Simulation summary

Q: What does PET-OMat-S (machine-learned potential) give for Mg2Ni3PdAl2 (space group I4mm)?
A: The unit-cell volume (16 atoms) is 218.7 Å³.

Q: What does r²SCAN+rVV10 give for GeSb2S4 (space group R-3m, #166)?
A: The unit-cell volume (hexagonal axes, 21 atoms) is 481.7 Å³.

Task: estimate the r2SCAN result for ScRuSi (space group P-62m, #189).
Answer: unit-cell volume 138.2 Å³, number of atoms in the cell 9 and volume per atom 15.35 Å³

Q: What does HSE12s give for Nb4Pt (space group I4/m, #87)?
A: The unit-cell volume (Z = 2) is 171.7 Å³.

Q: What does PBE give for CaAu2ZrSe4 (space group I-4m2, #119)?
A: The unit-cell volume is 396.2 Å³ and the number of formula units Z is 2.

Q: What does r2SCAN give for MgPb4SSe4 (space group I4/m)?
A: The unit-cell volume is 546.4 Å³, the number of formula units Z is 2 and the volume per atom is 27.32 Å³.

Q: What does r2SCAN give for Mg5Pd4Au (space group P4/mmm)?
A: The unit-cell volume is 160.7 Å³, the number of formula units Z is 1 and the volume per atom is 16.07 Å³.

Q: What does r2SCAN give for Ba3Nb2O8 (space group R-3, #148)?
A: The unit-cell volume (hexagonal axes, 39 atoms) is 680.9 Å³.

Q: What does r²SCAN+rVV10 give for KLaP2S6 (space group P21/c)?
A: The unit-cell volume is 960.4 Å³, the number of atoms in the cell is 40 and the volume per atom is 24.01 Å³.

Task: estimate the PET-OMAD-S (machine-learned potential) result for SrGeNb2O8 (space group C2/m, #12).
Answer: unit-cell volume 362.1 Å³ and number of atoms in the cell 24

Task: estimate the PBEsol result for Sr3V2Se7 (space group I4/mmm, #139).
Answer: unit-cell volume (24 atoms) 587.1 Å³

Q: What does PET-OMat-S (machine-learned potential) give for SnGeSeTe (space group P4mm, #99)?
A: The unit-cell volume is 114.9 Å³ and the number of formula units Z is 1.